Computed values

Rh5AgSn2 (space group C2/m) by r²SCAN => magnetic moment 0.00 μB per formula unit
cubic Tm4Ir3Pt9 (space group Pm-3m) by BEEF-vdW (remark: 4f moments left out) => total magnetic moment per formula unit 0.00 Bohr magnetons